DFT results

r2SCAN run on CaBi₂HfO₆ (space group No. 146) (remark: signs depend on the cell's orientation) finished: ions' part of the Pockels coefficient (r33) = -11.6 pm/V, ions' part of the Pockels coefficient (r13) = -10.8 pm/V, ions' part of the Pockels coefficient (r51) = -9.48 pm/V, ions' part of the Pockels coefficient (r22) = -6.78 pm/V, ions' part of the Pockels coefficient (r41) = -4.06 pm/V, ions' part of the Pockels coefficient (r11) = -3.36 pm/V